- PtNb2Se6 (C2/m): r2SCAN+rVV10 energy above hull 78 meV/atom, cohesive energy 4.73 eV/atom, states at Fermi level 0.34 per eV per atom, unenhanced Sommerfeld coefficient 7.29 mJ/(mol K²), density 7.09 g/cm³, formation energy with spin-orbit coupling -0.740 eV/atom
- Sn7Mn2Sr3 (Cmmm): DFT-r2SCAN energy above hull 64 meV/atom, cohesive energy 3.29 eV/atom, states at Fermi level 0.36 per eV per atom, unenhanced Sommerfeld coefficient 10.2 mJ/(mol K²), density 5.96 g/cm³, formation energy with spin-orbit coupling -0.405 eV/atom
- SnAg2Te2S (Cmc2_1): r2SCAN+rVV10 isochoric heat capacity (50 K) 75.0 J/(mol K), isochoric heat capacity (100 K) 114.0 J/(mol K), isochoric heat capacity (200 K) 138.0 J/(mol K), isochoric heat capacity (298 K) 144.0 J/(mol K), isochoric heat capacity (600 K) 148.2 J/(mol K), isochoric heat capacity (1000 K) 149.4 J/(mol K)
- GaIr3Sc2 (P6_3/mmc): DFT-r2SCAN energy above hull 48 meV/atom, cohesive energy 6.28 eV/atom, states at Fermi level 0.43 per eV per atom, unenhanced Sommerfeld coefficient 6.12 mJ/(mol K²), density 12.45 g/cm³, formation energy with spin-orbit coupling -0.904 eV/atom
- W3V4Ta (Pmmm): DFT-r2SCAN energy above hull 73 meV/atom, cohesive energy 6.37 eV/atom, states at Fermi level 1.03 per eV per atom, unenhanced Sommerfeld coefficient 19.36 mJ/(mol K²), density 13.21 g/cm³, formation energy with spin-orbit coupling -0.048 eV/atom
- VTi4N4 (I4/m): DFT-r2SCAN energy above hull 25 meV/atom, cohesive energy 6.45 eV/atom, states at Fermi level 0.35 per eV per atom, unenhanced Sommerfeld coefficient 7.47 mJ/(mol K²), density 5.35 g/cm³
- MoW5 (C2/m): DFT-r2SCAN energy above hull 8 meV/atom, cohesive energy 7.57 eV/atom, states at Fermi level 0.39 per eV per atom, unenhanced Sommerfeld coefficient 5.46 mJ/(mol K²), density 17.71 g/cm³, formation energy with spin-orbit coupling 0.010 eV/atom
- Ga5Mn2Nb (I4/mmm): DFT-r2SCAN energy above hull 57 meV/atom, cohesive energy 3.62 eV/atom, states at Fermi level 0.41 per eV per atom, unenhanced Sommerfeld coefficient 7.76 mJ/(mol K²), density 7.79 g/cm³
- Co3NiN (Pm-3m): DFT-r2SCAN energy above hull 97 meV/atom, cohesive energy 4.65 eV/atom, states at Fermi level 0.99 per eV per atom, unenhanced Sommerfeld coefficient 11.70 mJ/(mol K²), density 8.17 g/cm³
- WGeSi (I4mm): PET-OMAD-S (machine-learned potential) lowest optical phonon at the zone centre (negative if imaginary) 183.7 cm⁻¹, mean linear thermal expansion coefficient at 300 K 7.825 10⁻⁶/K, thermal expansion coefficient across the c axis at 300 K 7.673 10⁻⁶/K, thermal expansion coefficient along the c axis at 300 K 8.131 10⁻⁶/K, mean Grüneisen parameter at 300 K 1.769, heat capacity at constant pressure at 300 K 68.40 J/(mol K)
- SnSr (Pnma): DFT-r2SCAN energy above hull 16 meV/atom, cohesive energy 3.31 eV/atom, states at Fermi level 0.31 per eV per atom, unenhanced Sommerfeld coefficient 1.48 mJ/(mol K²), density 4.92 g/cm³, formation energy with spin-orbit coupling -0.780 eV/atom; vs experiment: SnSr (CrB type, Cmcm): density 5.02 g/cm³ (X-ray diffraction)
- PrCo(CN)6 (P63/mmc): DFT-r2SCAN isochoric heat capacity (50 K) 60 J/(mol K), isochoric heat capacity (100 K) 120 J/(mol K), isochoric heat capacity (200 K) 199 J/(mol K), isochoric heat capacity (298 K) 241 J/(mol K), isochoric heat capacity (600 K) 288 J/(mol K), isochoric heat capacity (1000 K) 315 J/(mol K)